{"formula": "Nb (100)–1L antimonene interface", "xc": "r2SCAN+rVV10", "remark": "the sheet didn't stay whole", "work of adhesion W_adh for rigid separation [J/m²]": 4.11, "WF of the contact [eV]": 3.62, "change in E_vac after adding the 2D layer [eV]": 0.743}
{"formula": "O6SnTeZn", "sg": "P-31c, #163", "xc": "r2SCAN", "C11 [GPa]": 323, "C12 [GPa]": 148, "C13 [GPa]": 134, "C33 [GPa]": 261, "C44 [GPa]": 122, "C15 [GPa]": 9.4}
{"formula": "ScZr2", "sg": "C2/m", "xc": "r2SCAN", "d_NN(Sc–Zr) [Å]": 3.14, "nearest-neighbour Zr–Zr distance [Å]": 3.16}
{"formula": "Rh5Zn4Ga", "sg": "P4/mmm", "xc": "r2SCAN", "superconducting Tc (mu* = 0.10) [K]": 0.00, "superconducting Tc (mu* = 0.16) [K]": 0.00}